Calculated properties

According to r2SCAN+rVV10, sphalerite-type cadmium(II) selenide has a shear modulus of 14 GPa and a Young's modulus of 40 GPa. Experimentally, CdSe (F-43m) has a Young's modulus of 53 GPa (film, on GaSb (211)B substrate, nanoindentation). Experimentally, CdSe (P63mc) has a shear modulus of 15.3 GPa.
According to DFT-PBEsol, AlBa₄InSb₂Sn₂ (Pm) has a density of states within about 0.2 eV of the Fermi level of 0.130 states/eV per atom.
According to HSE06+D3(BJ), C₆H₁₀Cl₄N₄Pd (P1̄) has a computed smallest direct gap of 3.558 eV.
At the DFT-r2SCAN level, Mo₂O₆W (P4₂/mnm) shows a largest atomic moment of 0.84 μB, a magnetisation of 0.00 T and a lead of parallel spins over the best other order of -48 meV per magnetic atom.
At the r2SCAN+rVV10 with HSE06 band edges level, the Ni(111)/B₂O₃(011̄1) (trigonal boria structure) interface shows an electron barrier of 3.50 eV.
At the r2SCAN+rVV10 level, Cl₂CuI (P1̄) shows a nearest neighbours (Cu–Cl) of 2.25 Å and a nearest neighbours (I–I) of 2.85 Å.
At the DFT-HSE06 level, CdCeCsSe₃ (Cmcm) (remark: in its own antiferromagnetic order) shows a net magnetic moment of 0.00 μB/atom.
At the DFT-r2SCAN level, UMn2Si2 (I4/mmm) shows a sizes of spin moments (with spin-orbit coupling, U) of 2.07 μB and a sizes of spin moments (with spin-orbit coupling, Mn) of 3.18 μB.